PbAu$_2$Ag in Cmc2$_1$, no. 36; HISS+SOC; unit-cell volume 328.9 Å³; number of atoms in the cell 16
TaMoN$_2$ in Pnnm, no. 58; PBE; unit-cell volume 83.77 Å³; number of formula units Z 2
V$_2$Ti$_3$C$_5$ in C2/m, no. 12; rMS-RPBEl; unit-cell volume (Z = 2) 193.7 Å³; volume per atom 9.684 Å³
Al2AsSb in P3m1; PBEsol; unit-cell volume 311.1 Å³; number of formula units Z 3
BaSrTi2O6 in Amm2; SevenNet-0+D3(BJ) (machine-learned potential); unit-cell volume (20 atoms) 251.4 Å³; volume per atom 12.57 Å³
SnBrI in Pnma, no. 62; r2SCAN+rVV10; unit-cell volume (Z = 4) 410.7 Å³
Ca$_{26}$PbO$_{54}$ in I4/mmm, no. 139; r2SCAN; unit-cell volume 1963 Å³; number of formula units Z 2
Al$_3$Cu in Pmmn, no. 59; r2SCAN; unit-cell volume 116.8 Å³; number of formula units Z 2